Calculated properties

r2SCAN predicts that cubic Mg₆Cu₁₆Si₇ [Fm3̄m, No. 225] has a high-energy cut-off of the phonon spectrum of 51 meV.